DFT results

| compound | space group | case | functional | lowest q = 0 optical phonon frequency ν_opt (minus sign if imaginary) [cm-1] |
|---|---|---|---|---|
| Ga2Se2Te | R-3m, #166 | (0001) in-plane biaxial strain of +0.5% | r2SCAN+rVV10 | -51.15 |
| ZrBiCuS4 | Imma, #74 | - | r2SCAN meta-GGA | 40.41 |
| OsLi2Cl6 | R-3, #148 | - | rVV10 | 89.98 |
| Zn4CdMg3Se8 | P3m1, #156 | - | DFT (PBEsol) | 20.82 |
| CaGeF6 | R-3 | - | HSEsol+SOC | 51.19 |
| CuFr5O2Te | P4/mmm, #123 | (110) in-plane biaxial strain of -2% | DFT (PBEsol) | 23.69 |
| BeMg2O3 | Cc, #9 | - | DFT (PBEsol) | 149.4 |
| NiSi2 | P4/mmm | - | DFT (PBEsol) | 178.8 |